With r2SCAN with spin–orbit coupling, we obtain for electrons in hexagonal Rb3Sb in P63/mmc (remark: The undoped crystal's own electrons and holes change the coefficient by 10 μV/K or more up to 10¹⁸ per cm³ at 600 K and up to 10¹⁹ at 900 K, and the second set's often at heavier doping and lower temperature too. Those values hang on the gap, and on giving electrons and holes the same relaxation time. r2SCAN usually makes a gap too narrow. HSE06 gives these bands a gap of 0.59 eV) a Seebeck coefficient at 300 K (doping 1e+18 per cm³) of -265 μV/K, a Seebeck coefficient at 300 K (doping 1e+19 per cm³) of -103 μV/K and a Seebeck coefficient at 300 K (doping 1e+20 per cm³) of -31 μV/K.
With r2SCAN with spin–orbit coupling, we obtain for electrons in CsCl-type silver fluoride (remark: The undoped crystal's own electrons and holes change the coefficient by 10 μV/K or more up to 10¹⁹ per cm³ at 300 K, up to 10²⁰ at 600 K and up to 10²⁰ at 900 K, and the second set's often at heavier doping and lower temperature too. Those values hang on the overlap, and on giving electrons and holes the same relaxation time. r2SCAN can close a real gap. HSE06 gives these bands a gap of 1.18 eV) a Seebeck coefficient at 300 K (doping 1e+18 per cm³) of -24 μV/K, a Seebeck coefficient at 300 K (doping 1e+19 per cm³) of -28 μV/K and a Seebeck coefficient at 300 K (doping 1e+20 per cm³) of -44 μV/K.
Calculations on electrons in BaSr4O5 in C2/m with HSE06 with spin–orbit coupling yield a Seebeck coefficient at 300 K (doping 1e+18 per cm³) of -493 μV/K, a Seebeck coefficient at 300 K (doping 1e+19 per cm³) of -302 μV/K, a Seebeck coefficient at 300 K (doping 1e+20 per cm³) of -138 μV/K and a Seebeck coefficient at 300 K (doping 1e+21 per cm³) of -38 μV/K.
Calculations on electrons in AlLaH6 in R-3m with r2SCAN with spin–orbit coupling yield a Seebeck coefficient at 300 K (doping 1e+18 per cm³) of -480 μV/K, a Seebeck coefficient at 300 K (doping 1e+19 per cm³) of -297 μV/K, a Seebeck coefficient at 300 K (doping 1e+20 per cm³) of -162 μV/K and a Seebeck coefficient at 300 K (doping 1e+21 per cm³) of -65 μV/K.